DFT results

compound  symmetry  theory  result
GaSbO₄  Cmmm  PBEsol  cell volume (12 atoms) 130.4 Å³; volume per atom 10.87 Å³
Y₂O₃  P6₃/mmc  r2SCAN  cell volume 152.4 Å³; number of atoms in the cell 10